Computed values

indium selenide (In2Se5) (No. 9)
functional: r2SCAN
valence band edge slope dE_v/dT at room temperature with fixed lattice parameters: 0.26 meV/K
VBM ZPR (fixed lattice): 42 meV
fixed-lattice ΔE_VBM(300 K): 103 meV

Cs2PbF6 (Fm-3m), on the lattice of Cs2SnF6
functional: G0W0+BSE
binding energy E_bind of the lowest momentum-direct exciton: 3.021 eV
lowest bright exciton energy: 5.642 eV
BSE refractive index at 589 nm: 1.510

YTiSb (I4/mmm)
functional: r2SCAN
electric field gradient Vzz at Sb: 2.71 ×10²¹ V/m²
Sb quadrupolar asymmetry parameter ηQ: 0.42
modulus of the antimony nuclear quadrupole coupling e²Qq/h: 35.6 MHz
frequency of the uppermost Sb NQR line: 10.3 MHz

Wadsley–Roth Nb12WO33
functional: r2SCAN
hole effective mass along [010]: 3.5 mₑ
mh at 3° to [001]: 12 mₑ

GaAlN2 (P3m1), Si on Ga's site
functional: HSE06
(0/+1) defect level above the top of the valence band: 4.17 eV
(0/+1) defect level below the bottom of the conduction band: 0.04 eV

Cd2Hg2ZnS5 (R3m)
functional: Stillinger-Weber (force field)
G_VRH: 32.51 GPa
Hill Young's modulus EH: 84.80 GPa
stiffness matrix element C11: 120.8 GPa
stiffness matrix element C12: 48.82 GPa
stiffness matrix element C13: 46.74 GPa
stiffness matrix element C33: 123.7 GPa

Rh4IrGa5 (P4/mmm)
functional: r2SCAN
average Bader volume of Rh: 16.2 Å3
average Bader volume of Ir: 18.1 Å3
average Bader volume of Ga: 10.6 Å3

Sc2BiSe (R-3m)
functional: r2SCAN
shear elastic modulus: 45 GPa
modulus of elasticity in tension: 111 GPa

lithium beryllium iodide (Li2BeI4) (No. 82), (110) face
functional: r2SCAN+rVV10
surface energy per unit area: 0.30 J m-2

MoFeNiPt (I-4m2)
functional: r2SCAN
4d-projected local density of states at the Fermi level per eV per molybdenum atom: 1.17
3d-projected local density of states at the Fermi level per eV per iron atom: 0.55
3d-projected local density of states at the Fermi level per eV per nickel atom: 0.62
5d-projected local density of states at the Fermi level per eV per platinum atom: 0.30

lithium barium iridium fluoride (LiBaIrF6) (No. 149)
functional: r2SCAN
Li quadrupolar asymmetry parameter ηQ: 0.00
electric field gradient Vzz at Ba: -13.1 ×10²¹ V/m²
Ba quadrupolar asymmetry parameter ηQ: 0.00

francium terbium cadmium selenide (FrTbCdSe3) (No. 63)
functional: r2SCAN+rVV10
effective mass of electrons: 0.27 mₑ

zinc indium tin oxide (ZnIn2SnO6) (No. 146)
functional: r2SCAN
cV(298 K): 0.385 J/g·K

(011)-oriented CuGaSeS surface (No. 24), Cu-terminated, with Se beneath, from the bulk band edges
functional: r2SCAN
valence band maximum below the vacuum level: 5.06 eV

UOCl2 (No. 55)
functional: r2SCAN+U
average Bader volume of U: 17.5 Å3
average Bader volume of O: 12.3 Å3
average Bader volume of Cl: 30.4 Å3

BaCr4Sb2O12 (I4/m)
functional: r2SCAN+U
modulus of the chromium nuclear quadrupole coupling e²Qq/h: 4.81 MHz
frequency of the uppermost Cr NQR line: 2.74 MHz
electric field gradient Vzz at Sb: 4.99 ×10²¹ V/m²
Sb quadrupolar asymmetry parameter ηQ: 0.31
modulus of the antimony nuclear quadrupole coupling e²Qq/h: 65.5 MHz
frequency of the uppermost Sb NQR line: 19.3 MHz